{"formula": "a-Te55Ge37Se8", "xc": "r2SCAN with HSE06's shift", "remark": "a learned potential made the glass", "index of refraction (n) for 1550 nm light": 4.475}
{"formula": "a-Te74Ag19Si7", "xc": "r2SCAN with HSE06's shift", "remark": "a learned potential made the glass", "index of refraction (n) for 1550 nm light": 4.715}
{"formula": "a-Si30Ge29Se22S19", "xc": "r2SCAN with HSE06's shift", "remark": "a learned potential made the glass", "index of refraction (n) for 1550 nm light": 3.146}
{"formula": "a-Ge42Te36Si22", "xc": "r2SCAN with HSE06's shift", "remark": "a learned potential made the glass", "index of refraction (n) for 1550 nm light": 4.314}